First-principles data

When tetragonal Mn2CoS3 (P-4m2) is calculated with r²SCAN+rVV10, the largest atom-resolved magnetic moment is 4.07 Bohr magnetons, the magnetization is 0.00 T and the ferromagnetic stabilization energy relative to the lowest competing magnetic order is -215 meV per magnetic atom.